Simulation summary

## SnFe3 (Pm-3n)
GGA-PBEsol results
remark: another spin order may be lower
total spin moment: 7.17 μB/formula unit

## Pu2SrO4 (Pnma)
r²SCAN results
net moment per formula unit: 0.00 μB

## AlCdSbS (Pca2_1)
r²SCAN results
total magnetic moment: 0.00 μB per formula unit

## Sn4NiK3 (Pmmn)
GGA-PBE results
total spin moment: 0.00 μB per formula unit